Calculated properties

W2Si3C5 in Imm2 / DFT-HSE06 / average DOS within approximately ±0.2 eV of the Fermi level 0.238 states/eV per atom